{"compound": "amorphous Zn42Ga30Sn28 oxide", "method": "r²SCAN+rVV10", "remark": "a learned potential made the glass", "harmonic heat capacity (100 K) [J/(g K)]": 0.196, "harmonic heat capacity (150 K) [J/(g K)]": 0.286, "harmonic heat capacity (200 K) [J/(g K)]": 0.356, "harmonic heat capacity (250 K) [J/(g K)]": 0.407, "harmonic heat capacity (300 K) [J/(g K)]": 0.445, "harmonic heat capacity (400 K) [J/(g K)]": 0.493}
{"compound": "amorphous Ni0.83N0.17", "method": "r2SCAN", "remark": "a learned potential made the glass; some cells are partly ordered", "harmonic heat capacity (100 K) [J/(g K)]": 0.246, "harmonic heat capacity (150 K) [J/(g K)]": 0.326, "harmonic heat capacity (200 K) [J/(g K)]": 0.374, "harmonic heat capacity (250 K) [J/(g K)]": 0.405, "harmonic heat capacity (300 K) [J/(g K)]": 0.426, "harmonic heat capacity (400 K) [J/(g K)]": 0.450}
{"compound": "amorphous Si0.15As0.21Te0.64", "method": "r²SCAN+rVV10", "remark": "a learned potential made the glass", "harmonic heat capacity (100 K) [J/(g K)]": 0.178, "harmonic heat capacity (150 K) [J/(g K)]": 0.206, "harmonic heat capacity (200 K) [J/(g K)]": 0.220, "harmonic heat capacity (250 K) [J/(g K)]": 0.228, "harmonic heat capacity (300 K) [J/(g K)]": 0.233, "harmonic heat capacity (400 K) [J/(g K)]": 0.238}
{"compound": "amorphous Hf0.76Mg0.19La0.05O1.785", "method": "r²SCAN+rVV10", "remark": "a learned potential made the glass", "harmonic heat capacity (500 K) [J/(g K)]": 0.354, "harmonic heat capacity (600 K) [J/(g K)]": 0.365}
{"compound": "amorphous Ni0.63Zr0.37", "method": "r2SCAN", "remark": "a learned potential made the glass", "harmonic heat capacity (500 K) [J/(g K)]": 0.345, "harmonic heat capacity (600 K) [J/(g K)]": 0.348}
{"compound": "amorphous Fe42Co34B24", "method": "r2SCAN", "remark": "a learned potential made the glass", "harmonic heat capacity (500 K) [J/(g K)]": 0.507, "harmonic heat capacity (600 K) [J/(g K)]": 0.517}
{"compound": "amorphous Sn0.15Se0.85", "method": "r²SCAN+rVV10", "remark": "a learned potential made the glass", "harmonic heat capacity (100 K) [J/(g K)]": 0.215, "harmonic heat capacity (150 K) [J/(g K)]": 0.250, "harmonic heat capacity (200 K) [J/(g K)]": 0.267, "harmonic heat capacity (250 K) [J/(g K)]": 0.276, "harmonic heat capacity (300 K) [J/(g K)]": 0.281, "harmonic heat capacity (400 K) [J/(g K)]": 0.286}
{"compound": "amorphous Al0.61Zr0.39O1.695", "method": "r²SCAN+rVV10", "remark": "a learned potential made the glass", "harmonic heat capacity (100 K) [J/(g K)]": 0.192, "harmonic heat capacity (150 K) [J/(g K)]": 0.323, "harmonic heat capacity (200 K) [J/(g K)]": 0.434, "harmonic heat capacity (250 K) [J/(g K)]": 0.521, "harmonic heat capacity (300 K) [J/(g K)]": 0.588, "harmonic heat capacity (400 K) [J/(g K)]": 0.677}